Calculated properties

| crystal | symmetry | method | remark | result |
|---|---|---|---|---|
| LaGe3 | R-3m | r2SCAN meta-GGA | - | total magnetic moment per formula unit 0.00 μB |
| TlInNpBr6 | P4_2nm | r2SCAN+U | - | net moment per formula unit 0.00 μB |
| Ti3Mg2 | R-3m | DFT-LDA | another spin order may be lower | net moment 1.77 μB/formula unit |
| TlCrS2 | R3m | HSE06+D3 | - | magnetic moment 3.0 μB per formula unit |
| Ce3ThU2N6 | C2/m | r2SCAN meta-GGA | - | total magnetic moment 0.00 μB/formula unit |
| Cd2BeO3 | Cmcm | r2SCAN meta-GGA | - | magnetic moment 0.00 μB/formula unit |
| YFeF6 | Fm-3m | DFT (PBEsol) | other calculations of this phase find no net moment | magnetic moment per formula unit 5.00 μB |
| SrCaSi2N4 | Pc | r2SCAN meta-GGA | - | magnetic moment 0.00 μB/formula unit |
| ThMn12-type TiBe12 | - | r2SCANh | - | net moment per formula unit 0.00 μB |
| KCuPaS3 | Cmcm | r2SCAN meta-GGA | - | magnetic moment 0.00 μB per formula unit |
| Ba2CaIrO6 | Fm-3m | r2SCAN+rVV10 | - | net magnetic moment 0.00 μB per formula unit |
| Mg4CdTe5 | Cm | HSE06+D3 | - | magnetic moment 0.00 μB per formula unit |
| Cs2RuO3 | P-62c | r2SCAN+rVV10 | - | magnetic moment 0.00 μB per formula unit |
| ZnNi2IrO6 | R3 | r2SCAN+U | - | magnetic moment 1.0 μB per formula unit |
| CaTi2Au3 | P4/mmm | HSE06 hybrid DFT | another spin order may be lower | magnetic moment per formula unit 2.60 μB |
| FePb3SeTe3 | R3m | DFT (PBEsol) | not the ground state | net magnetic moment per f.u. 3.94 μB |